First-principles data

With r2SCAN shifted to the HSE06 gap with spin–orbit coupling, we obtain for AgBiSe2 (Fdd2) a long-wavelength refractive index of 5.53, an optical dielectric constant of 30.6, a real refractive index (589 nm) of 4.42, a long-wavelength birefringence of 1.204, a double refraction for 589 nm light of 0.236 and an E_onset (direct absorption, α = 1/μm) of 0.43 eV.